Simulation summary

[DFT (r2SCAN)] AgScSnSeS2 (Cmcm, #63): quadrupole coupling size (S) = 13.8 MHz, highest NQR line (S) = 6.93 MHz
[DFT (r2SCAN)] MnPd8Zn2 (C2/m, #12): quadrupole coupling size (Zn) = 4.88 MHz, highest NQR line (Zn) = 1.46 MHz
[DFT (r2SCAN)] RbKGa2F8 (I-4, #82): quadrupole coupling size (K) = 0.342 MHz, highest NQR line (K) = 0.171 MHz
[DFT (r2SCAN)] Ca2Ir4GaP3 (P-4m2, #115): quadrupole coupling size (Ga) = 22.1 MHz, highest NQR line (Ga) = 11.0 MHz
[DFT (r2SCAN)] BaCa2LaAu (P4/mmm): quadrupole coupling size (Ca) = 4.97 MHz, highest NQR line (Ca) = 1.06 MHz, field gradient Vzz (La) = -8.89 ×10²¹ V/m², field gradient's asymmetry (La) = 0.00, quadrupole coupling size (La) = 44.3 MHz, highest NQR line (La) = 9.49 MHz
[DFT (r2SCAN)] Fe2RhCu (Cmmm, #65): quadrupole coupling size (Cu) = 13.0 MHz, highest NQR line (Cu) = 6.51 MHz
[r²SCAN+rVV10] NaCa2YCl8 (P2/m, #10): quadrupole coupling size (Ca) = 0.790 MHz, highest NQR line (Ca) = 0.168 MHz, field gradient Vzz (Y) = 3.40 ×10²¹ V/m², field gradient's asymmetry (Y) = 0.60
[DFT (r2SCAN)] barite-type RbClO4: quadrupole coupling size (Cl) = 0.421 MHz, highest NQR line (Cl) = 0.239 MHz
[DFT (r2SCAN)] LaPt4Zn (P-6m2, #187): quadrupole coupling size (Zn) = 26.6 MHz, highest NQR line (Zn) = 7.99 MHz
[r²SCAN+rVV10] KBiGeTe3 (P3m1, #156): quadrupole coupling size (Bi) = 43.0 MHz, highest NQR line (Bi) = 7.16 MHz, field gradient Vzz (Ge) = -0.34 ×10²¹ V/m², field gradient's asymmetry (Ge) = 0.00, quadrupole coupling size (Ge) = 1.61 MHz, highest NQR line (Ge) = 0.269 MHz
[DFT (r2SCAN)] BaZnPb (P63/mmc): quadrupole coupling size (Zn) = 23.8 MHz, highest NQR line (Zn) = 7.15 MHz, field gradient Vzz (Pb) = -23.2 ×10²¹ V/m², field gradient's asymmetry (Pb) = 0.00
[DFT (r2SCAN)] Co2AsTe (P-6m2): quadrupole coupling size (As) = 70.3 MHz, highest NQR line (As) = 35.1 MHz, field gradient Vzz (Te) = 2.15 ×10²¹ V/m², field gradient's asymmetry (Te) = 0.00
[DFT (r2SCAN)] Hf3NiRhPdAl3 (P-6): quadrupole coupling size (Pd) = 240 MHz, highest NQR line (Pd) = 71.9 MHz, field gradient Vzz (Al) = 1.01 ×10²¹ V/m², field gradient's asymmetry (Al) = 0.66, quadrupole coupling size (Al) = 3.56 MHz, highest NQR line (Al) = 0.998 MHz
[DFT (r2SCAN)] K4AuO4 (I4/m): quadrupole coupling size (O) = 7.88 MHz, highest NQR line (O) = 2.32 MHz
[r²SCAN+rVV10] Rb2OsBr5Cl (I4mm): quadrupole coupling size (Cl) = 31.5 MHz, highest NQR line (Cl) = 15.8 MHz
[DFT (r2SCAN)] CrMn5Ru2 (C2): quadrupole coupling size (Ru) = 27.7 MHz, highest NQR line (Ru) = 7.43 MHz
[r²SCAN+U+rVV10] Mn(SO4)2 (C2/m, #12): quadrupole coupling size (S) = 8.66 MHz, highest NQR line (S) = 4.33 MHz
[DFT (r2SCAN)] LiSbP4O12 (C2/c, #15): quadrupole coupling size (Sb) = 103 MHz, highest NQR line (Sb) = 28.4 MHz
[DFT (r2SCAN)] SrPdGa2Ge (Cmcm, #63): quadrupole coupling size (Pd) = 94.0 MHz, highest NQR line (Pd) = 28.2 MHz, field gradient Vzz (Ga) = 2.35 ×10²¹ V/m², field gradient's asymmetry (Ga) = 0.83, quadrupole coupling size (Ga) = 9.72 MHz, highest NQR line (Ga) = 5.39 MHz
[DFT (r2SCAN)] NaPd3Sn2 (P6mm, #183): quadrupole coupling size (Pd) = 68.3 MHz, highest NQR line (Pd) = 20.4 MHz, field gradient Vzz (Sn) = -19.8 ×10²¹ V/m², field gradient's asymmetry (Sn) = 0.00
[r²SCAN+rVV10] AgCd2InSe4 (I-42m): quadrupole coupling size (In) = 10.7 MHz, highest NQR line (In) = 1.79 MHz, field gradient Vzz (Se) = 11.6 ×10²¹ V/m², field gradient's asymmetry (Se) = 0.68
[r²SCAN+rVV10] KTlSrCl6 (P-31c): quadrupole coupling size (Cl) = 24.9 MHz, highest NQR line (Cl) = 12.7 MHz
[DFT (r2SCAN)] ScTi2Ru (Immm): quadrupole coupling size (Ti) = 17.1 MHz, highest NQR line (Ti) = 3.46 MHz, field gradient Vzz (Ru) = 6.52 ×10²¹ V/m², field gradient's asymmetry (Ru) = 0.17, quadrupole coupling size (Ru) = 72.5 MHz, highest NQR line (Ru) = 21.6 MHz
[DFT (r2SCAN)] BiIn2MoO8 (Cmmm, #65): quadrupole coupling size (In) = 133 MHz, highest NQR line (In) = 21.8 MHz, field gradient Vzz (Mo) = -3.58 ×10²¹ V/m², field gradient's asymmetry (Mo) = 0.54, quadrupole coupling size (Mo) = 1.91 MHz, highest NQR line (Mo) = 0.544 MHz